LuMnSi (space group Pnma) / PBEsol+DMFT at 600 K with a fixed double counting, paramagnetic / paramagnet's gap by DMFT: 0.0 eV / largest instantaneous local moment along one axis by DMFT: 3.26 μB / paramagnet's largest lasting local moment along one axis by DMFT: 2.96 μB
Co₆W₆Si (space group R-3m, No. 166), double counting: fixed, bands: r2scan, kelvin: 600 / r2SCAN+DMFT at 600 K with a fixed double counting, paramagnetic / paramagnet's gap by DMFT: 0.0 eV / mass enhancement by DMFT: 1.20 / electronic heat capacity coefficient γ by DMFT, per formula unit: 21.9 mJ/(mol K²) / paramagnet's largest lasting local moment along one axis by DMFT: 0.10 μB / largest instantaneous local moment along one axis by DMFT: 1.42 μB